We ran r2SCAN meta-GGA on Li4Sc3PuSe8 (R-3m) and found that its site moments (Pu) is 4.75 μB. We ran r2SCAN meta-GGA on Ti2FeNi (P4/mmm) and found that its site moments (Ti) is -0.47 μB, its site moments (Fe) is 1.63 μB and its site moments (Ni) is 0.14 μB. When MnIrP (Pnma) is calculated with r2SCAN meta-GGA, the site moments (Mn) is 3.66 μB, the site moments (Ir) is -0.03 μB and the site moments (P) is -0.08 μB. When CrMn6Co5 (Cmmm) is calculated with r2SCAN meta-GGA, the site moments (Cr) is -2.86 μB. We ran r2SCAN meta-GGA on ZrFe4As2 (P42/mnm) and found that its site moments (Zr) is -0.21 μB and its site moments (Fe) is 2.63 μB. We ran r2SCAN meta-GGA on BaNiRuP2 (I-4m2) and found that its site moments (Ni) is 0.27 μB and its site moments (Ru) is 0.19 μB. We ran r2SCAN meta-GGA on Ba6NiRh (R-3) and found that its site moments (Ni) is 0.14 μB and its site moments (Rh) is 0.05 μB. We ran r2SCAN+U on ZnTi2(PO4)3 (R-3c) and found that its site moments (Ti) is 0.38 μB.